Computed values

| formula | symmetry | functional | remark | result |
|---|---|---|---|---|
| amorphous 93Ta2O5-7Lu2O3 (mol%) | - | r2SCAN+rVV10 | a learned potential made the glass; this method failed its lab check; its conductivities tend to be low | 600 K thermal conductivity by the Allen-Feldman (AF) method 0.792 W/m-K |
| Rb2ScGaBr6 | R-3 | LDA | - | enthalpy of formation -1.80 eV/atom |
| ZnIn2Se4 | P-42m | r2SCAN+rVV10 | - | me* 0.16 m_0 |
| FeCuZn4 | #65 | r²SCAN | - | interband ε2 at 3 eV 17; interband ε2 at 5 eV 7.6 |